Calculated properties

InGaAl2N4 in C2/m
functional: PBEsol on HSE06 bands+SOC
isotropically averaged electron mobility μ<sub>e</sub> at 300 K: 302.8 cm2/V·s

3R-AgGaO<sub>2</sub>, P = 10 GPa
functional: PBEsol on HSE06 bands+SOC
isotropically averaged electron mobility μ<sub>e</sub> at 300 K: 193.9 cm2/V·s
300 K electron mobility parallel to the basal plane: 142.6 cm2/V·s
300 K electron mobility along the crystallographic c-axis: 296.4 cm2/V·s
300 K hole mobility μ<sub>p</sub>, avg. over crystal directions: 37.84 cm2/V·s
mobility of holes parallel to the basal plane at T = 300 K: 38.30 cm2/V·s
hole drift mobility μ<sub>p</sub> (∥ c, T = 300 K): 36.92 cm2/V·s